GaBaO2F (P4/mmm)
functional: r²SCAN+rVV10
volume of the unit cell: 63.90 Å³
number of atoms in the cell: 5
volume per atom: 12.78 Å³

BeZn3S4 (P-43m)
functional: r²SCAN
volume of the unit cell (8 atoms): 145.5 Å³
volume per atom: 18.19 Å³